With PBEsol+DMFT, we obtain for BRu₆Ti₂ (Fm3̄m, no. 225) an electronic heat capacity coefficient γ of 34.731 mJ/(mol K²).

With PBEsol+DMFT, we obtain for Al₃Fe₂Ru (P4/mmm, no. 123) an electronic heat capacity coefficient γ of 30.948 mJ/(mol K²).

Calculations on PtTi₂W (Fm3̄m, no. 225) with PBEsol+DMFT yield an electronic heat capacity coefficient γ of 2.476 mJ/(mol K²).

With PBEsol+DMFT, we obtain for CoGaRuTa (P4̄2m, no. 111) an electronic heat capacity coefficient γ of 12.056 mJ/(mol K²).

With PBEsol+DMFT, we obtain for W2Nb2Si7Ge (I4mm) an electronic heat capacity coefficient γ of 6.16 mJ/(mol K²).

With PBEsol+DMFT, we obtain for NbSn3S8 (P2/m) an electronic heat capacity coefficient γ of 5.42 mJ/(mol K²).

With PBEsol+DMFT, we obtain for Pd7Si (Fm-3m) an electronic heat capacity coefficient γ of 16.288 mJ/(mol K²).

Calculations on the (101) surface plane of Al₂NbPt₃ (P4/mmm, no. 123) (5.5 Å thick) with PBEsol+DMFT yield an electronic heat capacity coefficient γ of 6.024 mJ/(mol K²).

Calculations on As₂Ni₄Y (P4₂/mnm, no. 136) with PBEsol+DMFT yield an electronic heat capacity coefficient γ of 15.393 mJ/(mol K²).

With PBEsol+DMFT, we obtain for Co₈MoTaW₂ (P3m1, no. 156) an electronic heat capacity coefficient γ of 50.36 mJ/(mol K²).

With PBEsol+DMFT, we obtain for a freestanding sheet of MoReS₃Se (P2/m, no. 10) (2L) an electronic heat capacity coefficient γ of 7.698 mJ/(mol K²).

Calculations on Ge₂Si₄Ti₂W (C222, no. 21) with PBEsol+DMFT yield an electronic heat capacity coefficient γ of 6.237 mJ/(mol K²).